Computed values

DFT (PBEsol) run on NbSi4C5 (P3m1), neutral C vacancy (V_C) (site 5 of 5), 70-site supercell, all Δμ = 0 relative to the elemental phases finished: formation energy = 3.73 eV